Calculated properties

When Co₇Ni (#139) is calculated with PBEsol+DMFT, the γ is 423.20 mJ/(mol K²).
We ran PBEsol+DMFT on RuRhNiAg (#35) and found that its γ is 21.516 mJ/(mol K²).
When YCo₂Sn (#225) is calculated with PBEsol+DMFT, the γ is 51.28 mJ/(mol K²).
We ran PBEsol+DMFT on La₂Co (#166) and found that its γ is 7.848 mJ/(mol K²).
We ran PBEsol+DMFT on TaVPt₂ (#69) and found that its γ is 8.304 mJ/(mol K²).
When CrB-type VB (-2.25% strain applied along the [100] axis) is calculated with PBEsol+DMFT, the γ is 1.720 mJ/(mol K²).
We ran PBEsol+DMFT on TiSe (#194) (-0.5% strain applied along the [0001] axis) and found that its γ is 3.994 mJ/(mol K²).
We ran PBEsol+DMFT on the (110) surface of ZrNbMn2 (P4/mmm) (4.3 Å film) and found that its γ is 52.96 mJ/(mol K²).
We ran PBEsol+DMFT on Co₈NiIr (#156) and found that its γ is 149.9 mJ/(mol K²).
We ran PBEsol+DMFT on VWCN (#31) (same cell size and shape as NbWCN) and found that its γ is 1.172 mJ/(mol K²).
We ran PBEsol+DMFT on TiPtTe₄ (#10) and found that its γ is 10.758 mJ/(mol K²).
When the (001) Ti₆CO₂ surface (#58) (8.9 Å thick film) is calculated with PBEsol+DMFT, the γ is 26.208 mJ/(mol K²).
We ran PBEsol+DMFT on Y₃NiAl₃Ge₂ (#189) and found that its γ is 9.711 mJ/(mol K²).
We ran PBEsol+DMFT on ZrTi₂S (#63) and found that its γ is 7.164 mJ/(mol K²).
When the (100) surface of Pt4Ni3Sn (I4/mmm) (5.8 Å film) is calculated with PBEsol+DMFT, the γ is 76.296 mJ/(mol K²).
We ran PBEsol+DMFT on ScCoGeC (#26) and found that its γ is 6.024 mJ/(mol K²).
We ran PBEsol+DMFT on TaCo₆Cu (#123) and found that its γ is 77.912 mJ/(mol K²).
We ran PBEsol+DMFT on Ti6PtIn (Pm-3) (at 6 GPa) and found that its γ is 28.816 mJ/(mol K²).
When the (100) Co₄Ni₅ surface (#139) (3.7 Å thick film) is calculated with PBEsol+DMFT, the γ is 315.54 mJ/(mol K²).
When YNiHgSi2 (I-4m2) is calculated with PBEsol+DMFT, the γ is 2.935 mJ/(mol K²).
When LiFe3C (Pm-3m) is calculated with PBEsol+DMFT, the γ is 79.55 mJ/(mol K²).
When TaNb₂VN₄ (#187) is calculated with PBEsol+DMFT, the γ is 1.008 mJ/(mol K²).
We ran PBEsol+DMFT on Ni₂CuIn₂ (#156) and found that its γ is 7.960 mJ/(mol K²).
When Ti3InO (Cmmm) is calculated with PBEsol+DMFT, the γ is 9.660 mJ/(mol K²).